Simulation summary

Task: estimate the rev-vdW-DF2 result for TeSe2 (C2).
Answer: unit-cell volume 165.3 Å³ and number of formula units Z 2

Task: estimate the r²SCAN+D3(BJ)-ATM result for Zr4NbO10 (Immm).
Answer: volume of the conventional unit cell (Z = 2) 323.6 Å³ and volume per atom 10.79 Å³

Q: What does DFT-r2SCAN give for La3YSb4 (Cmmm)?
A: The cell volume V (16 atoms) is 543.6 Å³ and the volume per atom is 33.97 Å³.

Q: What does DFT (LDA) give for hcp Ni (P63/mmc)?
A: The unit-cell volume is 20.21 Å³ and the number of atoms in the cell is 2.